Calculated properties

Compound, Symmetry, Functional, Remark, Result
ordered Cd₂Sn₀.₅Si₀.₅O₄, "P2/m, No. 10", DFT (PBEsol), -, unit cell volume 165.7 Å³; number of atoms in the cell 14
Br₆I₂Rb₃U, "C2/m, No. 12", r2SCAN+U, -, unit cell volume (Z = 2) 1065 Å³
BeCrF₅, "C2, No. 5", r2SCAN+U, -, unit cell volume (28 atoms) 354.8 Å³
InLaNa₂Pb₄, "I4/mmm, No. 139", r2SCAN+rVV10, -, unit cell volume 453.0 Å³; number of atoms in the cell 16
Mg₃O₄Zn, "P4/mmm, No. 123", PET-OMat-S (machine-learned potential), -, unit cell volume 78.34 Å³; number of formula units Z 1; volume per atom 9.792 Å³
AgAu₃Mg₄, "Im3̄m, No. 229", EAM (force field), -, unit cell volume 307.4 Å³; number of atoms in the cell 16
ordered Zn₀.₂₅Cd₀.₇₅O, "Pm3̄m, No. 221", DFT (r2SCAN), -, unit cell volume (8 atoms) 98.69 Å³; volume per atom 12.34 Å³
As₂NbSi₂Ti, "P4mm, No. 99", DFT (r2SCAN), -, unit cell volume (Z = 1) 95.58 Å³
GeO₄Ti, "F4̄3m, No. 216", PBE+U, -, unit cell volume (Z = 4) 558.0 Å³
Al₂GaSb₃, "R3, No. 146", DFT (LDA), -, "unit cell volume (hexagonal axes, 36 atoms) 1011 Å³"
C₂₀H₁₇ClN₂O₄, "P1, No. 1", rVV10, -, unit cell volume (Z = 1) 425.0 Å³
Ga4PN2Sb, P-4m2, r2SCAN+SOC, -, unit cell volume 137.0 Å³; number of atoms in the cell 8
C₇H₆FN₃O₄S₂, "P1, No. 1", SevenNet-l3i5+D3(BJ) (machine-learned potential), -, unit cell volume (Z = 1) 246.8 Å³; volume per atom 10.73 Å³
Al₃N₂Sb, "P3m1, No. 156", PET-OMAD-S (machine-learned potential), -, unit cell volume (Z = 1) 89.86 Å³
Br₃Mg₂S₂, "P1̄, No. 2", DFT (r2SCAN), -, unit cell volume (28 atoms) 814.2 Å³
silver copper sulfide (AgCuS), "P2₁/m, No. 11", DFT (r2SCAN), -, unit cell volume 299.3 Å³; number of atoms in the cell 18; volume per atom 16.63 Å³
Cu₃Ge₂Sc₃Si, "P6̄2m, No. 189", DFT (PBEsol), -, unit cell volume (9 atoms) 139.2 Å³; volume per atom 15.46 Å³
NbPdSi, Pnma, PET-OMAD-S (machine-learned potential), -, unit cell volume 177.4 Å³; number of atoms in the cell 12
HfMgO₄Rb₂, "P2/m, No. 10", r2SCAN+rVV10, -, unit cell volume (Z = 1) 115.2 Å³; volume per atom 14.40 Å³
ordered Zn₀.₅Hg₀.₅Se, "Cm, No. 8", DFT (PBEsol), -, unit cell volume 406.8 Å³; number of atoms in the cell 16
protoenstatite (magnesium metasilicate), -, DFT (r2SCAN), -, unit cell volume 430.0 Å³; number of formula units Z 8
Al₂BaLa₉N₈, "P4mm, No. 99", DFT (r2SCAN), -, unit cell volume (20 atoms) 426.4 Å³; volume per atom 21.32 Å³
rock-salt lutetium monoselenide, "Fm3̄m, No. 225", PBE+D3, -, unit cell volume 175.7 Å³; number of atoms in the cell 8; volume per atom 21.96 Å³
wurtzite cadmium sulfide, -, DFT (LDA), -, unit cell volume (4 atoms) 94.72 Å³; volume per atom 23.68 Å³
RbLaPb2O6, P4/mmm, DFT (PBEsol), -, unit cell volume (10 atoms) 153.1 Å³
F₆SnSr₂, "C2/m, No. 12", r2SCAN+rVV10, -, unit cell volume (Z = 4) 591.5 Å³; volume per atom 16.43 Å³
AuCaSr₂, "Pnma, No. 62", PET-OMAD-S (machine-learned potential), -, unit cell volume (Z = 4) 583.2 Å³
GaCl3, P-1, SevenNet-0+D3(BJ) (machine-learned potential), -, unit cell volume (8 atoms) 240.0 Å³
AgCd₂GaTe₄, "Pmn2₁, No. 31", DFT (PBEsol), -, unit cell volume (Z = 2) 511.2 Å³
Al₂Co₅Mo, "R3̄m, No. 166", DFT (PBEsol), doubtful, unit cell volume (hexagonal axes) 279.8 Å³; number of atoms in the cell 24
ordered Cd₀.₇₅Hg₀.₂₅Se, "R3m, No. 160", optB88-vdW, -, unit cell volume (hexagonal axes) 714.9 Å³; number of atoms in the cell 24; volume per atom 29.79 Å³
KPb₂RbS₃, "Cm, No. 8", hybrid DFT (HSE06), -, unit cell volume (Z = 2) 476.9 Å³